First-principles data

CuMnP2O7 (space group C2) by r2SCAN+U and HSE06 → strongest infrared line 1028 cm-1, strongest infrared line's intensity 2291 km/mol, total infrared intensity 9463 km/mol, highest polar longitudinal frequency 1214 cm-1
ZnMnF6 (space group R-3) by r2SCAN+U and HSE06 → strongest infrared line 592 cm-1, strongest infrared line's intensity 1417 km/mol, total infrared intensity 2820 km/mol, highest polar longitudinal frequency 723 cm-1
SnSb2Te4 (space group R-3m) by r2SCAN+rVV10 and r2SCAN → strongest infrared line 45 cm-1, strongest infrared line's intensity 6639 km/mol, total infrared intensity 7545 km/mol, highest polar longitudinal frequency 162 cm-1
monoclinic MoTe2O7 (space group #14) by r2SCAN meta-GGA → strongest infrared line 605 cm-1, strongest infrared line's intensity 1236 km/mol, total infrared intensity 10207 km/mol, highest polar longitudinal frequency 950 cm-1
RbCO2N5 (space group Cc) by r2SCAN meta-GGA → strongest infrared line 1551 cm-1, strongest infrared line's intensity 352 km/mol, total infrared intensity 1545 km/mol, highest polar longitudinal frequency 1569 cm-1
orthorhombic Zn2SrO3 (space group #71) by r2SCAN meta-GGA → strongest infrared line 188 cm-1, strongest infrared line's intensity 942 km/mol, total infrared intensity 3576 km/mol, highest polar longitudinal frequency 647 cm-1
orthorhombic ScCuSrS3 (space group #63) by r2SCAN meta-GGA → strongest infrared line 198 cm-1, strongest infrared line's intensity 1045 km/mol, total infrared intensity 2907 km/mol, highest polar longitudinal frequency 345 cm-1
cubic In6PtGe2O9 (space group #225) by r2SCAN meta-GGA → strongest infrared line 369 cm-1, strongest infrared line's intensity 8418 km/mol, total infrared intensity 14548 km/mol, highest polar longitudinal frequency 758 cm-1
vacancy-ordered double perovskite cesium hexabromotellurate (space group #225) by r2SCAN+rVV10 and r2SCAN → strongest infrared line 190 cm-1, strongest infrared line's intensity 890 km/mol, total infrared intensity 998 km/mol, highest polar longitudinal frequency 220 cm-1
monoclinic Bi2Se3O10 (space group #15) by r2SCAN meta-GGA → strongest infrared line 711 cm-1, strongest infrared line's intensity 2476 km/mol, total infrared intensity 11469 km/mol, highest polar longitudinal frequency 914 cm-1
hexagonal SnCuSm3S7 (space group #173) by r2SCAN meta-GGA → strongest infrared line 222 cm-1, strongest infrared line's intensity 1375 km/mol, total infrared intensity 4734 km/mol, highest polar longitudinal frequency 394 cm-1
Bi2MgSnO6 (space group R3) by r2SCAN meta-GGA → strongest infrared line 327 cm-1, strongest infrared line's intensity 1766 km/mol, total infrared intensity 9078 km/mol, highest polar longitudinal frequency 656 cm-1
orthorhombic BeZnSe2 (space group #33) by r2SCAN meta-GGA → strongest infrared line 446 cm-1, strongest infrared line's intensity 228 km/mol, total infrared intensity 1336 km/mol, highest polar longitudinal frequency 528 cm-1
monoclinic Ta2Sm2O7Cl2 (space group #12) by r2SCAN meta-GGA → strongest infrared line 220 cm-1, strongest infrared line's intensity 2752 km/mol, total infrared intensity 15995 km/mol, highest polar longitudinal frequency 916 cm-1
tetragonal FeCs3Br5 (space group #140) by r2SCAN+U+rVV10 and HSE06 → strongest infrared line 224 cm-1, strongest infrared line's intensity 229 km/mol, total infrared intensity 580 km/mol, highest polar longitudinal frequency 259 cm-1
triclinic NaBrO2·3H2O (space group #2) by r2SCAN+rVV10 and r2SCAN → strongest infrared line 3421 cm-1, strongest infrared line's intensity 2091 km/mol, total infrared intensity 10023 km/mol, highest polar longitudinal frequency 3579 cm-1
rhombohedral Au3Rb3Sb2 (space group #166) by r2SCAN+rVV10 and r2SCAN → strongest infrared line 156 cm-1, strongest infrared line's intensity 165 km/mol, total infrared intensity 430 km/mol, highest polar longitudinal frequency 195 cm-1
hexagonal lanthanum orthophosphate (space group #180) by r2SCAN meta-GGA → strongest infrared line 993 cm-1, strongest infrared line's intensity 1890 km/mol, total infrared intensity 4754 km/mol, highest polar longitudinal frequency 1139 cm-1
monoclinic Sn3Ca2O8 (space group #12) by r2SCAN meta-GGA → strongest infrared line 390 cm-1, strongest infrared line's intensity 1527 km/mol, total infrared intensity 7950 km/mol, highest polar longitudinal frequency 661 cm-1
orthorhombic GaLa3OS5 (space group #62) by r2SCAN meta-GGA → strongest infrared line 200 cm-1, strongest infrared line's intensity 760 km/mol, total infrared intensity 6143 km/mol, highest polar longitudinal frequency 448 cm-1
MnV2Se4 (space group C2/m) by r2SCAN and PBEsol+U → strongest infrared line 162 cm-1, strongest infrared line's intensity 268 km/mol, total infrared intensity 851 km/mol, highest polar longitudinal frequency 310 cm-1
WTe3O12 (space group P2) by r2SCAN meta-GGA → strongest infrared line 413 cm-1, strongest infrared line's intensity 2337 km/mol, total infrared intensity 14846 km/mol, highest polar longitudinal frequency 935 cm-1
hexagonal zinc sulphide (space group #186) by r2SCAN meta-GGA → strongest infrared line 273 cm-1, strongest infrared line's intensity 352 km/mol, total infrared intensity 536 km/mol, highest polar longitudinal frequency 343 cm-1; vs experimental value: ZnS (cubic, F-43m): zone-centre LO phonon 43.2 meV
SrY2O4 (space group Pnma) by r2SCAN meta-GGA → strongest infrared line 266 cm-1, strongest infrared line's intensity 1850 km/mol, total infrared intensity 5708 km/mol, highest polar longitudinal frequency 628 cm-1
trigonal Ni2CaF6 (space group #162) by r2SCAN+U and HSE06 → strongest infrared line 378 cm-1, strongest infrared line's intensity 1096 km/mol, total infrared intensity 2040 km/mol, highest polar longitudinal frequency 525 cm-1
monoclinic CuAsF5 (space group #15) by r2SCAN+rVV10 and HSE06 → strongest infrared line 212 cm-1, strongest infrared line's intensity 544 km/mol, total infrared intensity 2019 km/mol, highest polar longitudinal frequency 688 cm-1
CaFe4(PO4)4 (space group P1) by r2SCAN+U and HSE06 → strongest infrared line 1012 cm-1, strongest infrared line's intensity 2634 km/mol, total infrared intensity 19447 km/mol, highest polar longitudinal frequency 1204 cm-1
tetragonal Tb4Na5Si4O16F (space group #82) by r2SCAN meta-GGA → strongest infrared line 931 cm-1, strongest infrared line's intensity 3655 km/mol, total infrared intensity 17570 km/mol, highest polar longitudinal frequency 1038 cm-1
monoclinic CoBaN3 (space group #12) by r2SCAN and HSE06 → strongest infrared line 1805 cm-1, strongest infrared line's intensity 8343 km/mol, total infrared intensity 9188 km/mol, highest polar longitudinal frequency 1932 cm-1
orthorhombic NbSr5N5 (space group #57) by r2SCAN meta-GGA → strongest infrared line 568 cm-1, strongest infrared line's intensity 1871 km/mol, total infrared intensity 10675 km/mol, highest polar longitudinal frequency 775 cm-1
trigonal CoZnTeO6 (space group #163) by r2SCAN+U and HSE06 → strongest infrared line 448 cm-1, strongest infrared line's intensity 2577 km/mol, total infrared intensity 6334 km/mol, highest polar longitudinal frequency 733 cm-1
NaY(BH4)4 (space group C2221) by r2SCAN meta-GGA → strongest infrared line 2534 cm-1, strongest infrared line's intensity 471 km/mol, total infrared intensity 5259 km/mol, highest polar longitudinal frequency 2586 cm-1